When RbMnSbCl6 in P312, No. 149 is calculated with r2SCAN+U+rVV10, the VB1–VB2 splitting in the spin channel of the VBM is 0.00 eV.
When NiCr2S4 in C2/m, No. 12 is calculated with DFT (r2SCAN), the VB1–VB2 splitting in the spin channel of the VBM is 0.10 eV.
When Cs3Pt2O4 in Cmcm is calculated with DFT (r2SCAN), the VB1–VB2 splitting in the spin channel of the VBM is 0.00 eV.
When CsFe(CO3)2 in R-3, No. 148 is calculated with r2SCAN+U, the VB1–VB2 splitting in the spin channel of the VBM is 0.04 eV.
When Y2MnNpO8 in C2/m, No. 12 is calculated with DFT (r2SCAN), the VB1–VB2 splitting in the spin channel of the VBM is 0.17 eV.
We ran r2SCAN+U on K2MgCoF6 in P4/mmm and found that its VB1–VB2 splitting in the spin channel of the VBM is 0.00 eV.
We ran r2SCAN+rVV10 on K2TaCl6 in I4/mmm and found that its VB1–VB2 splitting in the spin channel of the VBM is 2.91 eV.
When Gd4N2Se3 in C2/m, No. 12 is calculated with DFT (r2SCAN), the VB1–VB2 splitting in the spin channel of the VBM is 0.45 eV.